Simulation summary

In$_3$AlPAs$_3$ (space group Cm, monoclinic) was studied in DFT-r2SCAN (remark: without LO-TO splitting), where its highest zone-center phonon equals 385 cm-1.
Within DFT-r2SCAN, CaAl$_2$P$_2$ (space group P6$_3$/mmc, hexagonal) is found to have a mean Bader basin volume (Ca) of 13.4 Å³, a mean Bader basin volume (Al) of 9.8 Å³ and a mean Bader basin volume (P) of 33.9 Å³.